First-principles data

[r²SCAN] orthorhombic Tl3SeBr (space group Pnma): mass density = 7.63 g/cm³, energy above the lowest-energy combination of other phases = 18 meV per atom, E_coh = 2.67 eV atom⁻¹
[r²SCAN] rhombohedral CaIn6P6 (space group R-3m), treated as non-magnetic: mass density = 4.58 g/cm³, E_coh = 3.32 eV atom⁻¹
[r²SCAN] triclinic MnPdF5 (space group P-1): mass density = 4.77 g/cm³, energy above the lowest-energy combination of other phases = 48 meV per atom, E_coh = 3.86 eV atom⁻¹
[r²SCAN+U] tetragonal Na2CoF6 (space group P42/mnm): mass density = 3.16 g/cm³
[GGA-PBE] orthorhombic LaMn3Si2 (space group Imma): mass density = 6.33 g/cm³, energy above the lowest-energy combination of other phases = 83 meV per atom, E_coh = 4.55 eV atom⁻¹, total DOS at the Fermi energy = 0.60 per eV per atom
[GGA-PBEsol] tetragonal RuWN (space group P4/nmm): mass density = 14.58 g/cm³, average nearest-neighbour interatomic distance = 2.294 Å, lattice constant a = 2.802 Å, lattice parameter c = 8.672 Å, mean first-shell distance at the Ru site = 2.661 Å
[GGA-PBE] monoclinic Y8Th3Co6Cd2 (space group Cm): mass density = 7.23 g/cm³, energy above the lowest-energy combination of other phases = 94 meV per atom, E_coh = 4.60 eV atom⁻¹, total DOS at the Fermi energy = 0.95 per eV per atom
[r²SCAN] tetragonal Ba2MnZn2As2O2 (space group I4/mmm): mass density = 6.13 g/cm³, E_coh = 3.96 eV atom⁻¹, total DOS at the Fermi energy = 0.05 per eV per atom
[r²SCAN] tetragonal EuIrAs (space group I41md): mass density = 10.74 g/cm³, E_coh = 4.99 eV atom⁻¹, total DOS at the Fermi energy = 0.89 per eV per atom
[GGA-PBE] LiSrAuSbAs (space group P4/nmm): mass density = 6.79 g/cm³, energy above the lowest-energy combination of other phases = 39 meV per atom, E_coh = 3.09 eV atom⁻¹, total DOS at the Fermi energy = 0.17 per eV per atom
[r²SCAN] tetragonal Rb2NaGdF6 (space group I4/m): mass density = 4.39 g/cm³, energy above the lowest-energy combination of other phases = 20 meV per atom, E_coh = 4.72 eV atom⁻¹
[r²SCAN+rVV10] trigonal La2PBr2 (space group P-3m1): mass density = 4.95 g/cm³, energy above the lowest-energy combination of other phases = -16 meV per atom, E_coh = 5.07 eV atom⁻¹, total DOS at the Fermi energy = 0.33 per eV per atom
[r²SCAN] hexagonal NbIn7S2 (space group P-6m2): mass density = 6.58 g/cm³, E_coh = 3.33 eV atom⁻¹, total DOS at the Fermi energy = 0.34 per eV per atom
[r²SCAN] monoclinic AgAsSe2 (space group C2/c): mass density = 6.11 g/cm³, energy above the lowest-energy combination of other phases = 35 meV per atom, E_coh = 2.81 eV atom⁻¹
[r²SCAN+rVV10] orthorhombic VTcI6 (space group Fdd2): mass density = 5.23 g/cm³, E_coh = 3.00 eV atom⁻¹
[GGA-PBE] monoclinic K2ZnSiO4 (space group Pc): mass density = 3.20 g/cm³, energy above the lowest-energy combination of other phases = 6 meV per atom, E_coh = 4.59 eV atom⁻¹